Calculated properties

At the DFT-r2SCAN level, orthorhombic MnPt2Ga2 (Pmmn, no. 59) shows a magnetic moment of 4.3 μB/formula unit.
At the DFT-r2SCAN level, cubic CsSrH3 (Pm-3m, no. 221) shows a magnetic moment of 0.00 μB/formula unit.
According to r2SCAN+rVV10, tetragonal Mn2NiBe (P4mm, no. 99) (remark: the magnetic order is undecided) has a magnetic moment of 0.94 μB/formula unit.
According to DFT-r2SCAN, K2Cd3Te4 (Ibam) has a magnetic moment of 0.00 μB/formula unit.
At the DFT-PBE level, rhombohedral Tm3Co3Ni4B2 (R3m, no. 160) (remark: 4f moments left out) shows a magnetic moment of 0.00 μB/formula unit.
At the r2SCANh level, tetragonal TiZnSb2 (I-42d, no. 122) shows a magnetic moment of 0.00 μB/formula unit.
At the DFT (LDA) level, MnRh (Pm-3m) (remark: other calculations of this phase find no net moment) shows a magnetic moment of 3.93 μB/formula unit.
At the DFT-r2SCAN level, tetragonal La19Ir4In17 (P4/m, no. 83) (remark: the magnetic order is undecided) shows a magnetic moment of 0.00 μB/formula unit.
According to TM, tetragonal Cr3Ga2 (P4/mbm, no. 127) (remark: not the ground state) has a magnetic moment of 2.46 μB/formula unit.
According to PBEsol+SOC, LaCr2AlO6 (R3) (remark: not the ground state) has a magnetic moment of 6.00 μB/formula unit.
According to r2SCAN+rVV10, cubic PtO2 (Pa-3, no. 205) has a magnetic moment of 0.00 μB/formula unit.
According to r2SCAN+rVV10, Tl3Ce3InS8 (R-3m) has a magnetic moment of 0.67 μB/formula unit.